Crystal & Space group & Functional & Result \\
\hline
AlGa$_3$P$_2$As$_2$ & Pm, monoclinic & LDA & conventional cell volume 167.7 Å³; number of formula units Z 1 \\
wurtzite CdS & - & PBE & conventional cell volume 104.7 Å³; number of atoms in the cell 4 \\
TiAl$_2$SrO$_6$ & P4/mmm, tetragonal & PBEsol & conventional cell volume 97.78 Å³; number of formula units Z 1 \\
NbS$_2$IBr & P$\bar{1}$, triclinic & MACE-MPA-0+D3(BJ) (machine-learned potential) & conventional cell volume (Z = 2) 255.0 Å³ \\